Calculated properties

tetragonal VGaAl2 [I-4m2]; r²SCAN; V_zz(V): -2.82 ×10²¹ V/m²; vanadium electric field gradient (EFG) asymmetry parameter: 0.00; modulus of the vanadium nuclear quadrupole coupling e²Qq/h: 3.54 MHz; highest V NQR frequency: 0.760 MHz; V_zz(Ga): -1.20 ×10²¹ V/m²; gallium electric field gradient (EFG) asymmetry parameter: 0.00